DFT results

- C<sub>7</sub>H<sub>6</sub>Cu<sub>2</sub>I<sub>2</sub>N<sub>2</sub> [P2<sub>1</sub>/c, #14]: r2SCAN+rVV10 electron effective mass for density of states calculations 3.1 m_0, CB effective density of states at 300 K 1.4e+20 cm^-3, energy separation between the two lowest conduction bands 0.00 eV, m<sub>h</sub>* 1.4 m_0, valence band DOS mass 6.6 m_0, effective DOS N<sub>v</sub> (T = 300 K) 4.3e+20 cm^-3
- a-Si<sub>3</sub>N<sub>4</sub>, Zn replacing Si (Zn<sub>Si</sub>): DFT-HSE06 (remark: this method failed its lab check in oxides; a learned potential made the glass) σ of ε(-1/-2) − E<sub>VBM</sub> over sites 0.29 eV
- TaIrAl [P-62m]: rMGGAC electronic DOS in a window of about ±0.4 eV centered on the Fermi energy 0.391 states/eV per atom
- TbYCF2 [P3m1]: DFT-r2SCAN average volume per atom 14.8 Å³/atom
- PdSb<sub>3</sub>Se<sub>6</sub> [P2<sub>1</sub>/m, #11]: DFT-HSE06 computed band gap with SOC 0.00 eV
- CuPtSbS<sub>2</sub> [Cmc2<sub>1</sub>, #36]: DFT-r2SCAN mean atoms-in-molecules (AIM) basin volume for Cu 13.5 Å3, mean atoms-in-molecules (AIM) basin volume for Pt 19.8 Å3, mean atoms-in-molecules (AIM) basin volume for Sb 19.5 Å3, mean atoms-in-molecules (AIM) basin volume for S 21.5 Å3
- Cs<sub>3</sub>Be<sub>2</sub>PaO<sub>6</sub> [P-3m1, #164]: DFT-r2SCAN effective mass of electrons in the (001) plane 1.3 m_0, m<sub>e</sub>*[001] 1.6 m_0
- ZnInGaO4 [R3m], Co on Ga's site: r2SCAN with HSE06 band edges E(2+/1+) - E<sub>VBM</sub> 0.45 eV, E<sub>CBM</sub> - E(2+/1+) 2.56 eV, E(1+/0) - E<sub>VBM</sub> 1.18 eV, E<sub>CBM</sub> - E(1+/0) 1.83 eV, E(0/1-) - E<sub>VBM</sub> 2.49 eV, E<sub>CBM</sub> - E(0/1-) 0.52 eV